Calculations on rhombohedral Cr<sub>2</sub>O<sub>3</sub> (space group R-3c) with r2SCAN+U yield a DOS effective mass m<sub>d</sub>* of the conduction band of 9.2 m₀, a conduction-band effective DOS at room temperature of 7e+20 cm⁻³, an energy separation to the next conduction band of the same spin of 0.11 eV, an effective mass (holes) of 5.3 m₀, a hole DOS effective mass of 18 m₀ and a N<sub>v</sub> at room temperature of 1.9e+21 cm⁻³.